DFT results

NbW5 [Cmmm]
functional: revTPSS
total spin moment: 0.00 μB/formula unit

AlPO4 [Cc]
functional: r2SCAN
net magnetic moment per f.u.: 0.00 μB